First-principles data

## Mg2Al2S5 (P-3m1)
r²SCAN+rVV10 results
vibrational entropy (50 K): 11.7 J/(mol K)
vibrational entropy (100 K): 51.3 J/(mol K)
vibrational entropy (200 K): 140.4 J/(mol K)
vibrational entropy (298 K): 212.4 J/(mol K)
vibrational entropy (600 K): 357.3 J/(mol K)
vibrational entropy (1000 K): 468.9 J/(mol K)

## Bi4Al4Sc (P2_1/m)
a learned potential, harmonic, at constant volume, without any electrons' part, on a structure that the potential relaxed and DFT didn't results
harmonic heat capacity at 298 K by a learned potential: 210.6 J/(mol K)

## MnHf5Sb2 (I4/mcm)
r²SCAN results
energy above hull: 5 meV/atom
cohesive energy: 5.47 eV/atom
states at Fermi level: 0.75 per eV per atom
unenhanced Sommerfeld coefficient: 14.16 mJ/(mol K²)
density: 11.95 g/cm³
formation energy with spin-orbit coupling: -0.455 eV/atom

## G-phase Co16Zr6Si7
r²SCAN results
energy above hull: 0.0 meV/atom
cohesive energy: 5.51 eV/atom
states at Fermi level: 0.43 per eV per atom
unenhanced Sommerfeld coefficient: 29.9 mJ/(mol K²)
density: 7.61 g/cm³

## Pd3SrP2 (C2/m)
r²SCAN results
energy above hull: 32 meV/atom
cohesive energy: 4.30 eV/atom
states at Fermi level: 0.43 per eV per atom
unenhanced Sommerfeld coefficient: 6.12 mJ/(mol K²)
density: 7.44 g/cm³

## CoFe8 (I4/mmm)
r²SCAN results
vibrational entropy (50 K): 9.0 J/(mol K)
vibrational entropy (100 K): 51.3 J/(mol K)
vibrational entropy (200 K): 153.0 J/(mol K)
vibrational entropy (298 K): 229.5 J/(mol K)
vibrational entropy (600 K): 378.9 J/(mol K)
vibrational entropy (1000 K): 491.4 J/(mol K)

## Al3RuY (Pm-3m)
r²SCAN results
energy above hull: 67 meV/atom
cohesive energy: 4.88 eV/atom
states at Fermi level: 0.35 per eV per atom
unenhanced Sommerfeld coefficient: 4.10 mJ/(mol K²)
density: 5.12 g/cm³

## Ni4PtHf (F-43m), strained +3.38% in shear between [001] and [110]
PBEsol+DMFT results
electronic heat capacity coefficient γ: 20.142 mJ/(mol K²)

## Ni8Co2Ge (C2/m)
r²SCAN results
energy above hull: 41 meV/atom
cohesive energy: 4.65 eV/atom
states at Fermi level: 0.93 per eV per atom
unenhanced Sommerfeld coefficient: 24.0 mJ/(mol K²)
density: 9.25 g/cm³

## BeCN2 (I-4m2)
r²SCAN results
vibrational entropy (50 K): 1.2 J/(mol K)
vibrational entropy (100 K): 5.6 J/(mol K)
vibrational entropy (200 K): 21.6 J/(mol K)
vibrational entropy (298 K): 39.6 J/(mol K)
vibrational entropy (600 K): 86.0 J/(mol K)
vibrational entropy (1000 K): 128.8 J/(mol K)

## Ag2IrSc3 (P-3m1), temperature: 300
PET-MAD, anharmonic (SCPH), at 300 K, on a structure that the potential relaxed and DFT didn't results
volume at 300 K by SCPH in a learned potential: 18.86 Å³ per atom
vibrational entropy at 300 K by SCPH in a learned potential: 232.2 J/(mol K)

## amorphous Co51B25Cr16Al8
r²SCAN results
remark: a learned potential made the glass
vibrational entropy at 300 K: 2.74 k_B per atom
zero-point energy: 54.2 meV/atom

## W13Nb3 (Amm2)
r²SCAN results
energy above hull: 11 meV/atom
cohesive energy: 7.72 eV/atom
states at Fermi level: 0.38 per eV per atom
unenhanced Sommerfeld coefficient: 14.4 mJ/(mol K²)
density: 17.06 g/cm³
formation energy with spin-orbit coupling: -0.036 eV/atom

## Ga2TeS2 (Cc)
r²SCAN+rVV10 results
isochoric heat capacity (50 K): 38.5 J/(mol K)
isochoric heat capacity (100 K): 73.0 J/(mol K)
isochoric heat capacity (200 K): 104.0 J/(mol K)
isochoric heat capacity (298 K): 114.0 J/(mol K)
isochoric heat capacity (600 K): 122.0 J/(mol K)
isochoric heat capacity (1000 K): 123.5 J/(mol K)

## CdCu2SiSe2S2 (Fmm2)
r²SCAN results
vibrational entropy (50 K): 38.4 J/(mol K)
vibrational entropy (100 K): 100.0 J/(mol K)
vibrational entropy (200 K): 199.2 J/(mol K)
vibrational entropy (298 K): 268.0 J/(mol K)
vibrational entropy (600 K): 400.8 J/(mol K)
vibrational entropy (1000 K): 500.8 J/(mol K)

## NbTaCN (Pmn2_1)
PBEsol+DMFT results
electronic heat capacity coefficient γ: 3.148 mJ/(mol K²)